Calculated properties

Pt7Zn (space group Fm-3m); rev-vdW-DF2; cell volume V: 487.4 Å³; number of formula units Z: 4; volume per atom: 15.23 Å³
monoclinic KCu3O2 (space group No. 12); HSE06; cell volume V (Z = 8): 900.5 Å³
monoclinic La2Ru2Al (space group No. 15); PBEsol; cell volume V: 426.6 Å³; number of atoms in the cell: 20
La24AcAs23 (space group I4/mmm); r2SCAN+rVV10; cell volume V: 2534 Å³; number of atoms in the cell: 96
monoclinic InAlBSb3 (space group No. 9); PET-OMat-S (machine-learned potential); cell volume V (24 atoms): 662.5 Å³
PbHg4S5 (space group I4/mmm); PET-OMat-S (machine-learned potential); cell volume V: 456.8 Å³; number of formula units Z: 2
hexagonal MgFe6Ge6 (space group No. 191); CHGNet 0.3.0 (machine-learned potential); cell volume V: 178.4 Å³; number of atoms in the cell: 13; volume per atom: 13.73 Å³
MoSi2-type AlAu2 (space group No. 139); optB88-vdW; cell volume V: 101.4 Å³; number of formula units Z: 2; volume per atom: 16.90 Å³
monoclinic MnCoVO4 (space group No. 12); PBE+U; cell volume V: 343.0 Å³; number of atoms in the cell: 28
BiSb (space group R3m); r2SCAN+rVV10; cell volume V (hexagonal axes, Z = 3): 199.1 Å³
SC16 GaAs (space group Pa-3); HSE06; cell volume V (16 atoms): 337.5 Å³
NiCoCr4S8 (space group F-43m); r2SCAN; cell volume V: 965.4 Å³; number of formula units Z: 4
SiNbC2 (space group I41/amd); r2SCAN; cell volume V (Z = 4): 160.7 Å³
monoclinic Y2Co2CPb2 (space group No. 12); PET-OMat-S (machine-learned potential); cell volume V: 275.6 Å³; number of atoms in the cell: 14
monoclinic LaSc3InN5 (space group No. 8); r2SCAN; cell volume V (20 atoms): 264.0 Å³
β-V2O5; r2SCAN+D3(BJ); cell volume V: 157.0 Å³; number of formula units Z: 2; volume per atom: 11.22 Å³
monoclinic Ti2Te3 (space group No. 12); r2SCAN; cell volume V: 509.0 Å³; number of atoms in the cell: 20
SiSn (space group C222); PBE; cell volume V: 704.0 Å³; number of formula units Z: 16; volume per atom: 22.00 Å³
trigonal ScGa4AlSb6 (space group No. 156); PET-OMAD-S (machine-learned potential); cell volume V: 354.9 Å³; number of formula units Z: 1; volume per atom: 29.58 Å³
tetragonal BiNbO4 (space group No. 88); PBEsol; cell volume V (Z = 4): 316.8 Å³
Ir5In (space group P-62m); optB86b-vdW; cell volume V (6 atoms): 92.19 Å³; volume per atom: 15.37 Å³
Ba4TiSn3O12 (space group Im-3m); SevenNet-0 (machine-learned potential); cell volume V (40 atoms): 571.0 Å³
monoclinic Cd2ZnCl6 (space group No. 12); PBE+D3(BJ); cell volume V (18 atoms): 429.8 Å³
wakefieldite (CeVO4); r2SCANh; cell volume V (Z = 4): 353.5 Å³
HfNbC2 (space group P-6m2); PBEsol; cell volume V (4 atoms): 54.53 Å³
trigonal Ca2H3Br (space group No. 164); BLYP; cell volume V (Z = 1): 96.11 Å³
rhombohedral Y3Pd4 (space group No. 148); r2SCAN; cell volume V (hexagonal axes): 864.4 Å³; number of atoms in the cell: 42; volume per atom: 20.58 Å³
tetragonal ZnGa2GeP4 (space group No. 82); r2SCAN; cell volume V (Z = 2): 321.1 Å³; volume per atom: 20.07 Å³
monoclinic CsRbUSe3 (space group No. 15); r2SCAN+rVV10; cell volume V (Z = 4): 927.8 Å³
triclinic Li6MnV3(PO4)6 (space group No. 1); r2SCAN+U; cell volume V (40 atoms): 455.2 Å³
monoclinic CaFeSi2O6 (space group No. 15); BEEF-vdW; cell volume V (Z = 4): 466.4 Å³
ZnHg3Te4 (space group P-43m); PET-MAD-S 1.6+D3(BJ) (machine-learned potential); cell volume V (8 atoms): 263.6 Å³; volume per atom: 32.95 Å³